Simulation summary

r2SCAN+rVV10 with HSE06 band edges gives GaAs(111)B with a Fe(111) overlayer, coincidence cell 3 (remark: this method failed a lab check: a barrier's change between two metals on one substrate) an n-type Schottky barrier of 0.704 eV and a p-type Schottky barrier of 0.602 eV. As measured, Fe on GaAs has a Schottky barrier for electrons of 0.8 eV (single crystal, (100) face, n-type, current-voltage) and a Schottky barrier for holes of 0.6 eV (single crystal, (100) face, p-type, I-V).

r2SCAN with hybrid band edges gives a-Hf0.6Zr0.4O2/Ge (remark: a learned potential made the glass; this method failed its lab check) an electron barrier height of 2.346 eV and a hole barrier height of 2.833 eV.

r2SCAN with HSE06 band edges gives the ScNiGa2/Ge(110) interface (remark: this method failed its lab check) an n-type Schottky barrier of 0.38 eV and a p-type Schottky barrier of 0.27 eV.

r2SCAN with HSE06 band edges gives the NiSi/AlSb(110) interface (remark: this method failed a lab check: a barrier's change between two contacts on one III–V crystal; this method failed a lab check: a barrier's change between two nitrides or other such compounds on Si or Ge) an n-type Schottky barrier of 0.883 eV and a p-type Schottky barrier of 0.688 eV.

r2SCAN+rVV10 with HSE06 band edges gives Ba3P4(010) with a CuAu3(110) overlayer (remark: this method failed a lab check: a barrier's change between two metals on one substrate) an n-type Schottky barrier of 0.478 eV and a p-type Schottky barrier of 0.592 eV.

r2SCAN with HSE06 band edges gives the Mo2N/AlN(0001) interface (remark: this method failed its lab check) an n-type Schottky barrier of 2.95 eV and a p-type Schottky barrier of 2.65 eV.

r2SCAN+rVV10 with HSE06 band edges predicts that BeS(110) with a Ti2Se(100) overlayer (remark: this method failed a lab check: a barrier's change between two metals on one substrate) has an n-type Schottky barrier of 1.40 eV and a p-type Schottky barrier of 2.68 eV.

r2SCAN+rVV10 with HSE06 band edges gives Im-3m Mo(111) on I4/mmm Dy2O2Te(103) (remark: this method failed a lab check: a barrier's change between two metals on one substrate; 4f levels left out) an n-type Schottky barrier of 0.282 eV and a p-type Schottky barrier of 1.39 eV.